Calculated properties

Formula, Symmetry, Functional, Result
CuIr₂Nb, #139, PET-OMAD-S (machine-learned potential), cell volume (8 atoms) 113.8 Å³
Zr2N, P42/mnm, PET-MAD-S 1.6 (machine-learned potential), conventional cell volume (6 atoms) 96.91 Å³